First-principles data

NaNi2S2 (No. 164), double counting: fixed, kelvin: 600 / PBEsol+DMFT at 600 K with a fixed double counting, paramagnetic / paramagnet's gap by DMFT 0.0 eV / mass enhancement by DMFT 1.6 / electronic heat capacity coefficient γ by DMFT, per formula unit 17.3 mJ/(mol K²) / paramagnet's largest lasting local moment along one axis by DMFT 0.2 μB / largest instantaneous local moment along one axis by DMFT 1.08 μB